First-principles data

| Compound | Symmetry | Method | S_vib(50 K) [J/(mol K)] | S_vib(100 K) [J/(mol K)] | S_vib(200 K) [J/(mol K)] | S_vib(298 K) [J/(mol K)] | S_vib(600 K) [J/(mol K)] | S_vib(1000 K) [J/(mol K)] |
|---|---|---|---|---|---|---|---|---|
| monoclinic Y2MgZrO6 | P2_1/c | r²SCAN | 10 | 43 | 122 | 193 | 345 | 467 |
| monoclinic Sn4TeS3 | Pm | r2SCAN+rVV10 | 61.6 | 142.4 | 257.6 | 332.0 | 468.0 | 569.6 |
| PrEr3S6 | P21/m | r²SCAN | 34 | 106 | 231 | 320 | 487 | 613 |
| orthorhombic LiSr3As2H | Pnma | r²SCAN | 28.0 | 84.7 | 168.7 | 225.4 | 336.0 | 422.1 |